{"compound": "MgTaTi", "space_group": "No. 129", "method": "r²SCAN", "interband contribution to ε2 at 0.5 eV": 37, "interband contribution to ε2 at 0.75 eV": 65, "interband contribution to ε2 at 1 eV": 56, "interband contribution to ε2 at 1.25 eV": 39, "interband contribution to ε2 at 1.5 eV": 35, "interband contribution to ε2 at 2 eV": 17}
{"compound": "Mo4TaW3", "space_group": "No. 71", "method": "r²SCAN", "interband contribution to ε2 at 0.5 eV": 37, "interband contribution to ε2 at 0.75 eV": 29, "interband contribution to ε2 at 1 eV": 28, "interband contribution to ε2 at 1.25 eV": 30, "interband contribution to ε2 at 1.5 eV": 31, "interband contribution to ε2 at 2 eV": 27}
{"compound": "InMg2Ni", "space_group": "No. 123", "method": "r²SCAN", "interband contribution to ε2 at 3 eV": 10, "interband contribution to ε2 at 5 eV": 2.8}
{"compound": "Ga2IrZr6", "space_group": "No. 189", "method": "r²SCAN", "interband contribution to ε2 at 0.5 eV": 68, "interband contribution to ε2 at 0.75 eV": 38, "interband contribution to ε2 at 1 eV": 29, "interband contribution to ε2 at 1.25 eV": 22, "interband contribution to ε2 at 1.5 eV": 22, "interband contribution to ε2 at 2 eV": 20}
{"compound": "Al7Sr3Zn2", "space_group": "No. 166", "method": "r²SCAN", "interband contribution to ε2 at 3 eV": 14, "interband contribution to ε2 at 5 eV": 3.8}
{"compound": "Cu6Mg6Sr", "space_group": "No. 71", "method": "r²SCAN", "interband contribution to ε2 at 0.5 eV": 132, "interband contribution to ε2 at 0.75 eV": 82, "interband contribution to ε2 at 1 eV": 41, "interband contribution to ε2 at 1.25 eV": 20, "interband contribution to ε2 at 1.5 eV": 12, "interband contribution to ε2 at 2 eV": 6.1}
{"compound": "Au2SeTe", "space_group": "No. 8", "method": "r2SCAN+rVV10", "interband contribution to ε2 at 0.5 eV": 0.00, "interband contribution to ε2 at 0.75 eV": 0.80, "interband contribution to ε2 at 1 eV": 12, "interband contribution to ε2 at 1.25 eV": 23, "interband contribution to ε2 at 1.5 eV": 24, "interband contribution to ε2 at 2 eV": 18}
{"compound": "B6RhSc2", "space_group": "No. 55", "method": "r²SCAN", "interband contribution to ε2 at 0.5 eV": 52, "interband contribution to ε2 at 0.75 eV": 34, "interband contribution to ε2 at 1 eV": 19, "interband contribution to ε2 at 1.25 eV": 13, "interband contribution to ε2 at 1.5 eV": 12, "interband contribution to ε2 at 2 eV": 17}
{"compound": "Au3Bi", "space_group": "No. 166", "method": "r²SCAN", "interband contribution to ε2 at 3 eV": 16, "interband contribution to ε2 at 5 eV": 6.1}
{"compound": "Ca3RhZn8", "space_group": "No. 160", "method": "r²SCAN", "interband contribution to ε2 at 3 eV": 11, "interband contribution to ε2 at 5 eV": 5.8}
{"compound": "PuAs", "space_group": "Fm-3m", "method": "r2SCAN+rVV10", "interband contribution to ε2 at 0.5 eV": 25, "interband contribution to ε2 at 0.75 eV": 21, "interband contribution to ε2 at 1 eV": 14, "interband contribution to ε2 at 1.25 eV": 11, "interband contribution to ε2 at 1.5 eV": 11, "interband contribution to ε2 at 2 eV": 8.8}
{"compound": "Pd2TeSe2", "space_group": "P21/m", "method": "r²SCAN", "interband contribution to ε2 at 3 eV": 7.9, "interband contribution to ε2 at 5 eV": 4.8}